First-principles data

Au2ScRuO6 (space group P2/m) was studied in r2SCAN, where its unit cell volume equals 124.5 Å³ and its number of formula units Z equals 1.
T-YTaO4 (space group I41/a) was studied in r2SCAN, where its unit-cell volume equals 296.8 Å³ and its number of formula units Z equals 4.